Simulation summary

According to r2SCAN, the (10-10) surface of Zr5Ga3 (P63/mcm) (ending in Ga over Zr) has a work function of 4.7 eV.

At the r2SCAN level, the (010) surface of Nb7P4 (C2/m) (ending in Nb7P4 over Nb7P4) shows an outer atoms move out from slab middle (P) of 0.08 Å.

According to r2SCAN, ScHfRuRh (P4mm) has a reflectance (450 nm) of 38 %, a reflectance (550 nm) of 44 %, a reflectance (633 nm) of 52 % and a reflectance (650 nm) of 54 %.

At the r2SCAN level, Ca₆Al₇O₁₆F (I4̄2d, no. 122) shows a hole mass (in the ab plane) of 8.2 m_e and a hole mass (along c) of 9.6 m_e.

According to HSE06, Zr substituting for Sc in double perovskite Ba₂ScTaO₆ (remark: further charges may be stable) has a transition level above valence band (+1/0) of 4.66 eV and a transition level below conduction band (+1/0) of 0.00 eV.

According to phonons at Γ and the response to a field (r2SCAN+rVV10), Y₂SeS₂ (Immm, no. 71) has a static permittivity, as AMSET was given it of 13.1 and a polar phonon's effective energy of 36 meV.

At the r2SCAN+rVV10 level, C2/m CuAl(10-1) on F-43m ZnS(110) shows a shortest distance across of 2.27 Å and an interface dipole of -0.42 eV.

According to r2SCAN with HSE06 band edges, a missing In atom in Cu₂ZnIn₂S₅ (Cm, no. 8) (Wyckoff 2a (0.8, 0, 0.82), at the chemical potential limit that most favors the defect) (remark: further charges may be stable) has a formation energy with Fermi level at valence band top (charge -2) of 2.65 eV and a formation energy with Fermi level at valence band top (charge -3) of 3.45 eV.

At the r2SCAN level, the (100) surface of Zn2SiO5 (Imm2) (ending in 2 Zn over 2 O) shows an empty surface states below conduction bottom of 0.21 eV and a tensile surface stress averaged over directions of 3.5 N/m.

According to r2SCAN+rVV10, a film of FeNi₃(110) (Pm3̄m) on PbS(110) (Fm3̄m) has a shortest distance across of 2.18 Å.

At the r2SCAN+rVV10 level, a film of Pt₂Si(100) (I4/mmm) on Ta₂B(001) (I4/mcm) shows a work of separation of 4.55 J/m², a shortest distance across of 2.64 Å and a contact potential of 0.35 eV.

At the r2SCAN+rVV10 level, C₁₈H₂₀N₈NiO₂ (P1̄, no. 2) shows a mean Bader basin volume (Ni) of 12.1 Å³, a mean Bader basin volume (C) of 9.2 Å³, a mean Bader basin volume (O) of 15.0 Å³, a mean Bader basin volume (N) of 17.4 Å³ and a mean Bader basin volume (H) of 4.9 Å³.

According to r2SCAN+rVV10 with HSE06 band edges, TiP₂S₆(110) (Fdd2) on CaO(100) (Fm3̄m) has a valence offset (film less substrate) of -0.83 eV and a conduction offset (film less substrate) of -3.82 eV.

According to r2SCAN+rVV10 with HSE06 band edges, LiNbO₃(112̄0) covered by Cd(0001) has an electron barrier of 0.54 eV.

According to HSE06, a (100)-oriented surface of TaRuAs (F4̄3m, no. 216) (terminated by a half layer of Ru over TaAs, from the bulk band edges) has a surface ionization energy of 4.5 eV.

At the r2SCAN+U level, Mg30NiCoO32 (P4/mmm) shows a bulk over shear modulus of 1.28, a longitudinal sound speed of 9.54 km/s, a transverse sound speed of 5.90 km/s, a mean sound speed of 6.51 km/s, a Debye temperature of 922 K and a minimum lattice thermal conductivity of 2.7 W/(m K).